With DFT-PBEsol, we obtain for RhCu₃Al₃ (R3m) a cell volume V (hexagonal axes) of 280.6 Å³ and a number of formula units Z of 3.
With PET-OMat-S (machine-learned potential), we obtain for LiFeHfSnO6 (R3) (remark: not the ground state) a cell volume V (hexagonal axes) of 346.9 Å³ and a number of atoms in the cell of 30.
With r2SCAN+D3(BJ), we obtain for HfTiSe₃Te (P3m1) a cell volume V (6 atoms) of 148.3 Å³ and a volume per atom of 24.72 Å³.
With PBE+D3(BJ), we obtain for In₂PBr (R3m) a cell volume V (hexagonal axes) of 386.0 Å³ and a number of atoms in the cell of 12.
With DFT (r2SCAN), we obtain for YNiPdGe₂ (I4̄m2) a cell volume V (Z = 2) of 171.3 Å³.
Calculations on YbSb₂O₄Br (P4/mmm) with DFT (r2SCAN) yield a cell volume V of 125.9 Å³ and a number of atoms in the cell of 8.
With DFT-PBEsol, we obtain for 4H-Si (P6₃/mmc) a cell volume V of 160.4 Å³, a number of atoms in the cell of 8 and a volume per atom of 20.05 Å³.
Calculations on Nb₁₀SnPb (C2/m) with PET-OMat-S (machine-learned potential) yield a cell volume V (24 atoms) of 455.2 Å³ and a volume per atom of 18.96 Å³.